DFT results

1. Ni-Fe-Co compound Ni8FeCo (Cmmm): PBEsol cell volume V (20 atoms) 209.0 Å³
2. Ag2CuPS4 (Ama2): HSE06 conventional cell volume (Z = 4) 647.7 Å³
3. Ti-Co-Al compound Ti2CoAl (I4/mmm): r2SCAN volume of the conventional unit cell (Z = 4) 233.0 Å³
4. Mg-Rh-Pd-Zn compound MgRhPdZn (F-43m): rSCAN unit cell volume 228.3 Å³, number of formula units Z 4
5. MgCo6P4 (P-6m2): PET-OMat-S (machine-learned potential) unit cell volume (Z = 1) 125.1 Å³
6. C21H16Cl2O (C2/c): r²SCAN+rVV10 unit cell volume 1594 Å³, number of atoms in the cell 160
7. BaCa2P2 (P-3m1): PBEsol unit cell volume 149.0 Å³, number of formula units Z 1, volume per atom 29.80 Å³
8. molybdenum rhenium telluride (Mo3ReTe8) (Pmm2): r²SCAN+rVV10 unit cell volume 308.8 Å³, number of atoms in the cell 12, volume per atom 25.73 Å³
9. silver magnesium iodide (Ag2MgI4) (I-42m): r2SCAN unit-cell volume (14 atoms) 533.7 Å³
10. BiMn2O5 (Pbam): revPBE+D3 (remark: D3 may have made this false) volume of the unit cell (Z = 4) 371.2 Å³
11. lithium strontium copper oxide (LiSr2CuO4) (P4/mmm): PET-OMat-S+D3(BJ) (machine-learned potential) cell volume V 104.9 Å³, number of formula units Z 1
12. Zr-Co-Ga compound Zr3Co2Ga4 (P-6): r2SCAN conventional cell volume (Z = 1) 144.9 Å³